GeSb4Se7 [P-3m1], start: HSE06 / G₀W₀@HSE06 / least direct gap by G0W0 from HSE06 0.52 eV / excess of the least direct gap over the band gap by G0W0 from HSE06 0.00 eV
BaCaZnP2 [Cmc2_1] / r2SCAN+rVV10 / elastic constant (C44) 27.6 GPa / elastic constant (C55) 39.2 GPa / elastic constant (C66) 49.6 GPa
MgCdSe2 [P3m1], on the lattice of MgZnSe2 / DFT-PBEsol / computed band gap 1.57 eV
Rb2KTl3F6 [C2/m] / DFT-r2SCAN / electrons per atom (filled shells, Rb 4p) 5.9 / band centre from the valence band top (filled shells, Rb 4p) -8.67 eV / electrons per atom (filled shells, K 3p) 6.0 / band centre from the valence band top (filled shells, K 3p) -11.21 eV / electrons per atom (filled shells, Tl 6s) 1.8 / band centre from the valence band top (filled shells, Tl 6s) -2.55 eV
RhC2O5 [Pca21] / r2SCAN+rVV10 / formation energy -1.16 eV/atom
FeBi2 [Pnnm] / optB88-vdW (remark: doubtful: it includes the strain energy of another functional's geometry) / formation energy 0.36 eV/atom
Hg2P3Cl [C2/c], Se_Cl defect / r2SCAN with HSE06 band edges / unpaired electrons (charge +1) 0.00 / unpaired electrons (charge 0) 1 / unpaired electrons (charge -1) 0.00
delafossite YCuO2 [R-3m] / DFT-PBEsol (remark: doubtful: it relaxed to a cell whose proportions differ from the given one's by over 8%) / shear modulus (Hill average) 35.09 GPa / Young's modulus (Hill average) 96.42 GPa / elastic constant C11 189.2 GPa / elastic constant C12 68.42 GPa / elastic constant C13 94.66 GPa / elastic constant C33 288.4 GPa